Formula	Space group	Theory	Unit cell volume [Å³]	Number of formula units Z
LiBi3O4I2	Cmcm	r²SCAN+D4	830.4	4